First-principles data

We ran r2SCAN on ordered Cd<sub>0.5</sub>Zn<sub>0.5</sub>S (Cm, #8) and found that its largest component of the Pockels tensor is 3.04 pm/V, its maximum n³r is 39.7 pm/V and its largest electro-optic n³r normalised to the permittivity along the field is 4.42 pm/V.

We ran r2SCAN on BaSi6ON8 (Imm2) and found that its largest component of the Pockels tensor is 1.15 pm/V, its maximum n³r is 9.13 pm/V and its largest electro-optic n³r normalised to the permittivity along the field is 0.78 pm/V.

When BeHg<sub>2</sub>Te<sub>3</sub> (Cmc2<sub>1</sub>, #36) is calculated with r2SCAN and r2SCAN+rVV10, the largest component of the Pockels tensor is 10.5 pm/V, the maximum n³r is 327 pm/V and the largest electro-optic n³r normalised to the permittivity along the field is 20.6 pm/V.

When BaSi2O2N2 (Cmc21) is calculated with r2SCAN, the largest component of the Pockels tensor is 1.44 pm/V, the maximum n³r is 9.93 pm/V and the largest electro-optic n³r normalised to the permittivity along the field is 0.69 pm/V.

We ran r2SCAN on BeCN2 (I-42d) and found that its largest component of the Pockels tensor is 0.82 pm/V, its maximum n³r is 5.77 pm/V and its largest electro-optic n³r normalised to the permittivity along the field is 1.07 pm/V.

When Ag<sub>3</sub>S<sub>2</sub>Se<sub>2</sub>V (Cmm2, #35) is calculated with r2SCAN and r2SCAN+rVV10, the largest component of the Pockels tensor is 1.31 pm/V, the maximum n³r is 18.4 pm/V and the largest electro-optic n³r normalised to the permittivity along the field is 2.90 pm/V.

When Cu2GaAlTe4 (I-4) is calculated with r2SCAN and r2SCAN+rVV10, the largest component of the Pockels tensor is 5.16 pm/V, the maximum n³r is 163 pm/V and the largest electro-optic n³r normalised to the permittivity along the field is 14.0 pm/V.

When In2TeSe2 (I41md) is calculated with r2SCAN and r2SCAN+rVV10, the largest component of the Pockels tensor is 2.42 pm/V, the maximum n³r is 32.9 pm/V and the largest electro-optic n³r normalised to the permittivity along the field is 4.36 pm/V.

When AlCa<sub>2</sub>GaO<sub>5</sub> (Ima2, #46) is calculated with r2SCAN, the largest component of the Pockels tensor is 1.02 pm/V, the maximum n³r is 6.80 pm/V and the largest electro-optic n³r normalised to the permittivity along the field is 0.50 pm/V.

We ran r2SCAN and r2SCAN+rVV10 on Bi2TeS2 (R3m) and found that its largest component of the Pockels tensor is 8.78 pm/V, its maximum n³r is 334 pm/V and its largest electro-optic n³r normalised to the permittivity along the field is 20.5 pm/V.

We ran r2SCAN on SZn (P3m1, #156) and found that its largest component of the Pockels tensor is 2.06 pm/V, its maximum n³r is 26.2 pm/V and its largest electro-optic n³r normalised to the permittivity along the field is 3.05 pm/V.

We ran r2SCAN and r2SCAN+rVV10 on Bi<sub>2</sub>SSe<sub>2</sub> (R3m, #160) and found that its largest component of the Pockels tensor is 3.97 pm/V, its maximum n³r is 134 pm/V and its largest electro-optic n³r normalised to the permittivity along the field is 9.70 pm/V.

We ran r2SCAN on rhombohedral BaO<sub>3</sub>Ti (R3m, #160) and found that its largest component of the Pockels tensor is 26.9 pm/V, its maximum n³r is 311 pm/V and its largest electro-optic n³r normalised to the permittivity along the field is 11.3 pm/V.

We ran r2SCAN on BiGa3(BO3)4 (R32) and found that its largest component of the Pockels tensor is 1.37 pm/V, its maximum n³r is 10.3 pm/V and its largest electro-optic n³r normalised to the permittivity along the field is 0.84 pm/V.

When Ba2MgSbAs (Cmc21) is calculated with r2SCAN and r2SCAN+rVV10, the largest component of the Pockels tensor is 3.15 pm/V, the maximum n³r is 73.8 pm/V and the largest electro-optic n³r normalised to the permittivity along the field is 4.69 pm/V.

We ran r2SCAN on CaHfO<sub>8</sub>V<sub>2</sub> (I-4m2, #119) and found that its largest component of the Pockels tensor is 3.98 pm/V, its maximum n³r is 32.6 pm/V and its largest electro-optic n³r normalised to the permittivity along the field is 2.33 pm/V.

When BBaS<sub>3</sub> (P1, #1) is calculated with r2SCAN and r2SCAN+rVV10, the largest component of the Pockels tensor is 4.21 pm/V, the maximum n³r is 38.3 pm/V and the largest electro-optic n³r normalised to the permittivity along the field is 3.75 pm/V.

We ran r2SCAN and r2SCAN+rVV10 on Cd3ZnTe4 (I-42m) and found that its largest component of the Pockels tensor is 5.87 pm/V, its maximum n³r is 123 pm/V and its largest electro-optic n³r normalised to the permittivity along the field is 11.7 pm/V.

We ran r2SCAN on monoclinic Cu2SiS3 (Cc) and found that its largest component of the Pockels tensor is 3.08 pm/V, its maximum n³r is 69.2 pm/V and its largest electro-optic n³r normalised to the permittivity along the field is 7.15 pm/V.

When melilite-type Be<sub>2</sub>O<sub>7</sub>SiY<sub>2</sub> is calculated with r2SCAN, the largest component of the Pockels tensor is 0.44 pm/V, the maximum n³r is 2.71 pm/V and the largest electro-optic n³r normalised to the permittivity along the field is 0.24 pm/V.

When BiF<sub>5</sub>Ge (P1, #1) is calculated with r2SCAN, the largest component of the Pockels tensor is 11.3 pm/V, the maximum n³r is 56.1 pm/V and the largest electro-optic n³r normalised to the permittivity along the field is 4.98 pm/V.

When S<sub>2</sub>Te (C2, #5) is calculated with r2SCAN and r2SCAN+rVV10, the largest component of the Pockels tensor is 21.9 pm/V, the maximum n³r is 560 pm/V and the largest electro-optic n³r normalised to the permittivity along the field is 45.7 pm/V.